Measurements on Cd85.1Yb14.9 (icosahedral quasicrystal) yield a Sommerfeld coefficient of 1.3 ×10⁻⁴ k_B/K per atom.